Computed values

compound & symmetry & method & remark & result \\
\hline
CsCl-type RuZr & - & MS2 & - & magnetic moment per formula unit 0.00 μB \\
GeMn3 & P63/mmc, no. 194 & AM05 & - & magnetic moment 4.12 μB per formula unit \\
Ba2Mg7 & R-3m, no. 166 & r²SCAN+rVV10 & - & total spin moment 0.00 μB/formula unit \\
RbLaTi2O6 & Pm-3m & r²SCAN+rVV10 & - & magnetic moment 0.00 μB/formula unit \\
AlMn2Zn & P4/mmm, no. 123 & PBEsol & other calculations of this phase find no net moment & net moment per formula unit 4.62 μB \\
PuSi2 (plutonium disilicide) & I41/amd, no. 141 & r²SCAN & not the ground state; doubtful: the cell isn't fully relaxed & net moment per formula unit 5.48 μB \\
GeS24Sc24Te11 & Pmmm, no. 47 & HSEsol & - & total magnetic moment 0.00 μB per formula unit \\
CsNa5P2 & P3m1, no. 156 & r²SCAN & - & net moment per formula unit 0.00 μB \\
C2Y3 & Fddd, no. 70 & r²SCAN+rVV10 & the magnetic order is undecided & magnetic moment per formula unit 0.99 μB \\
Cu32NO31ScSr15 & Pmm2, no. 25 & B3LYP & - & magnetic moment 0.00 μB/formula unit \\
Pt3SiY2 & P21, no. 4 & r²SCAN & - & total spin moment 0.00 μB per formula unit \\
AlFeLa2O6 & R-3, no. 148 & PBE & not the ground state & M_tot per f.u. 5.0 μB \\
Ca2CoIr & R3m, no. 160 & r²SCAN+rVV10 & - & total spin moment per formula unit 0.00 μB \\
Cu3Ir18Ta19 & P4/mmm, no. 123 & r²SCAN & - & total magnetic moment 0.00 μB/formula unit \\
EuAu2Ga2 & I4/mmm & r²SCAN & - & net moment 0.00 μB/formula unit \\
Au2GdGe2 & I4/mmm, no. 139 & BEEF-vdW & other calculations of this phase find no net moment & magnetic moment 6.88 μB per formula unit \\
Sc2RuFe & P4/mmm & r²SCAN & another spin order may be lower & total spin moment 1.88 μB per formula unit \\
MnSe & P63mc & PBEsol & not the ground state & M_tot per f.u. 4.96 μB \\
Ag3Mn3VS8 & R-3m & PBEsol & - & total magnetic moment 11.53 μB/formula unit \\
Ba2ThZrO6 & C2/m & r²SCAN & - & magnetic moment per formula unit 0.00 μB \\
Ga4As3N & P-43m & r²SCAN & - & total spin moment 0.00 μB/formula unit \\
GaAlI4 & P21/c & HSE06 & - & magnetic moment 0.00 μB/formula unit \\
AlFeO2Sc6 & Fm-3m, no. 225 & rev-vdW-DF2 & another spin order may be lower & net magnetic moment 2.17 μB/formula unit \\
inverse spinel nickel ferrite & Imma, no. 74 & rev-vdW-DF2 & - & M_tot per f.u. 1.94 μB \\